Np2PdRbS4 (Cmcm) by r²SCAN -> Fermi-level density of states 0.21 per eV per atom
Ga2CuIr2CrTi2 (P-4m2), +0.5% strain applied along the [100] axis by SevenNet-l3i5 (machine-learned potential) -> volume 14.0 Å^3/atom
ZnCu2Tl3F9 (P-3m1) by r²SCAN -> saturation magnetisation μ_0M_s 0.11 T, Fermi-level spin polarization -100 %
DyTb2Tl3Se6 (C2/m) by HSE06 (remark: 4f levels left out) -> computed minimum vertical gap between the valence and conduction bands 2.23 eV, computed band gap with SOC 1.65 eV, computed lowest direct bandgap including spin-orbit interaction 1.99 eV
SrLiSeCl (R-3m) by r²SCAN+rVV10 -> computed energy band gap of an isolated layer 3.97 eV, computed minimum direct band gap of the monolayer 4.36 eV
Ir2NiLa3 (Pnma) by PBEsol -> heat of formation -0.53 eV atom⁻¹
Zn2OS (I-42d), lithium atom occupying a zinc lattice site, growth conditions most conducive to defect formation by r²SCAN with HSE06 band edges (remark: further charges may be stable) -> midgap formation energy 0.84 eV
Zn2CdCs2O4 (C2/m) by r²SCAN -> effective hole mass parallel to b 0.92 m_e, valence-band hole effective mass at an angle of 2° to c 14 m_e, hole effective mass at 2° from the a* axis 44 m_e
SnGaSc2 (P21/m) by r²SCAN -> lightness in the CIE L*a*b* color space 73, color coordinate a* 0.00, colour coordinate b* 3, CIE 1976 a,b chroma 3
Cu5Ca2N3 (Amm2) by r²SCAN (remark: the magnetic order is undecided) -> largest atom-resolved magnetic moment 0.06 μB, saturation magnetisation μ_0M_s 0.01 T, absolute value of the spin polarization at E_F 45 %
Ru2Ca2Si2B (C2/m) by r²SCAN -> avg. Im ε_inter for λ from 800 to 2500 nm 19
TaSmNaKO5 (P4/nmm), erbium atom occupying a sodium lattice site by r²SCAN with HSE06 band edges (remark: further charges may be stable) -> number of unpaired spins in the +2 charge state (4f electrons not counted) 0.00, number of unpaired spins in the +1 charge state (4f electrons not counted) 1, number of unpaired spins in the 0 charge state (4f electrons not counted) 0.00
P replacing Si at the interface between Si(001) and SiO2, model with interface roughness, areal density 1.69 × 10¹⁴ cm⁻² by r²SCAN (remark: another sort of site lies lower; a nearly equal site gives another shift; energies inside the oxide are probably several eV too high; an idealized interface; this method failed its lab check) -> relative energy E_rel on an interior Si lattice site (main interface site taken as zero) 0.09 eV, relative energy ΔE (Si site, Si atomic layer 6, main interface site = 0) 0.08 eV, energy for Si-site substitution in the third atomic layer of Si with respect to the main interfacial site 0.04 eV, total energy with the impurity replacing Si in the first atomic layer of Si minus that with it at the main interface site 1.14 eV, relative energy (Si site in the 2nd Si atomic layer vs. main interface site) 0.00 eV, relative total energy with the impurity replacing an interfacial O atom, main interface site as zero -0.32 eV
OsLaGe3 (I4mm) by HSE06 -> density of states N(E) averaged over approximately E_F ± 0.2 eV 0.295 states/eV per atom
P-6c2 BaTiSi3O9(11-20)/Ibam SiS2(100) interface by r²SCAN+rVV10 with HSE06 band edges -> VBO (film − the substrate) -2.49 eV, CBO (film − the substrate) -1.30 eV
film of P4/nmm HfSiS(001) on Fd-3m Ge(100) by r²SCAN+rVV10 -> smallest cross-interface atomic separation 2.56 Å, dipole-induced potential shift at the interface 0.32 eV